Computed values

formula; space group; theory; result
Sb(TeO3)Cl; #62; r2SCAN+D4; "volume of the unit cell (24 atoms) 439.9 Å³; volume per atom 18.33 Å³"
Na2PbTiO4; #119; MACE-MPA-0 (machine-learned potential); "unit cell volume 221.3 Å³; number of atoms in the cell 16"
Ca2ZrTiO6; #146; r2SCAN; "cell volume V (hexagonal axes, 30 atoms) 368.7 Å³; volume per atom 12.29 Å³"
orthorhombic CaCl2; Pnnm; r2SCAN; "cell volume V 168.4 Å³; number of formula units Z 2"
Ge5Sn; #156; WC; "cell volume V (Z = 1) 152.7 Å³; volume per atom 25.44 Å³"
YRu3AlSn; P63/mmc; LDA; "unit cell volume 211.4 Å³; number of formula units Z 2; volume per atom 17.62 Å³"
hcp cobalt; -; r2SCAN; "unit cell volume 21.18 Å³; number of atoms in the cell 2; volume per atom 10.59 Å³"
VRh3; Pm-3m; HSE12; "unit-cell volume 52.50 Å³; number of formula units Z 1"